First-principles data

compound & space group & theory & unit-cell volume [Å³] & number of formula units Z & volume per atom [Å³] \\
\hline
monoclinic C10H8Br2Fe & P2_1, #4 & rVV10 & 474.3 & 2 & 11.29 \\